Compound & Space group & Functional & Result \\
\hline
cesium sodium iridium fluoride (Cs2NaIrF6) & Fm-3m & HSE06 & calculated minimum direct energy gap 4.46 eV; calculated SOC-corrected band gap 4.16 eV; calculated smallest direct gap including spin–orbit coupling (SOC) 4.16 eV \\
C12H18N4O & P-1 & HSE06 & calculated minimum direct energy gap 5.83 eV; calculated SOC-corrected band gap 5.78 eV \\